DFT (r2SCAN) gives a single gallium impurity atom in ThCr2Si2-type BaRu2As2 [I4/mmm] (remark: it replaces As; with a chemical potential of -1.35 eV for the replaced atom) a heat of solution from its element of 0.04 eV. DFT (r2SCAN) gives a dilute Bi solute in Pt2Si [I4/mmm] (remark: it replaces Si; with a chemical potential of -1.88 eV for the replaced atom) a heat of solution from its element of 1.59 eV. DFT (r2SCAN) gives a single iridium impurity atom in Mn3SnN antiperovskite (remark: it replaces Sn; with a chemical potential of -0.14 eV for the replaced atom) a heat of solution from its element of -0.09 eV. DFT (r2SCAN) predicts that a dilute Bi solute in CrB-type VB [Cmcm] (remark: it replaces V; with a chemical potential of -1.21 eV for the replaced atom) has a heat of solution from its element of 7.78 eV.